First-principles data

trigonal GaAl₂P₂Sb (P3m1) by PBE → cell volume (Z = 1) 143.7 Å³
trigonal Li₂CoO₂(O₂) (P-3m1) by r2SCAN+U → conventional cell volume (7 atoms) 57.61 Å³
monoclinic In₂Se₅ (C2) by rev-vdW-DF2 → conventional cell volume (14 atoms) 397.0 Å³
trigonal Ca₃Sb₂ (P-3m1) by TM → conventional cell volume 160.9 Å³, number of atoms in the cell 5
hexagonal LaAgSb (P-6m2) by r2SCAN → cell volume V 81.94 Å³, number of formula units Z 1, volume per atom 27.31 Å³
monoclinic Mg₃Be₃NiO₈ (C2/m) by r2SCAN → unit-cell volume 245.6 Å³, number of atoms in the cell 30
rhombohedral Hf₂ZrN₂ (R3m) by PBEsol → volume of the conventional unit cell (hexagonal axes) 207.6 Å³, number of formula units Z 3
cubic Mg₂Pd₆H (Fm-3m) by r2SCAN → unit cell volume 496.8 Å³, number of formula units Z 4
tetragonal LiAlS₂ (P-4m2) by PBEsol → conventional cell volume (4 atoms) 77.19 Å³, volume per atom 19.30 Å³
Ag8GeS6 (Pna21) by vdW-DF-cx (remark: it relaxed far from the starting structure) → cell volume V 1157 Å³, number of atoms in the cell 60
Hg5Se3Te2 (Imm2) by r2SCAN → unit cell volume 636.3 Å³, number of atoms in the cell 20
triclinic Pt₂Te₂ClF₃ (P1) by r2SCAN+rVV10 → conventional cell volume (Z = 1) 161.4 Å³
rhombohedral KTmO₂ (R-3m) by PBEsol → unit cell volume (hexagonal axes, Z = 3) 183.2 Å³, volume per atom 15.27 Å³
rhombohedral Ir₃OsP₃Te₃Se₂ (R3) by r2SCAN+rVV10 → unit cell volume (hexagonal axes, 36 atoms) 659.5 Å³, volume per atom 18.32 Å³
cubic LiLuRhSb (F-43m) by r2SCAN → unit cell volume (Z = 4) 278.6 Å³
trigonal Mg₆RhAg₂ (P-3m1) by r2SCAN → conventional cell volume 164.8 Å³, number of atoms in the cell 9